DFT results

r2SCAN with HSE06 band edges run on Cu4KAsS4 (No. 4), point defect Se_{As} (remark: further charges may be stable) finished: (+1/-1) thermodynamic transition level above the valence band edge = 0.93 eV, (+1/-1) thermodynamic transition level below the conduction band edge = 1.32 eV, (-1/-3) thermodynamic transition level above the valence band edge = 1.79 eV, (-1/-3) thermodynamic transition level below the conduction band edge = 0.45 eV
r2SCAN with HSE06 band edges run on Sr2TaN3 (C2/c), interstitial Sr (remark: further charges may be stable) finished: (+2/+1) thermodynamic transition level above the valence band edge = 2.39 eV, (+2/+1) thermodynamic transition level below the conduction band edge = 1.12 eV, (+1/0) thermodynamic transition level above the valence band edge = 2.72 eV, (+1/0) thermodynamic transition level below the conduction band edge = 0.79 eV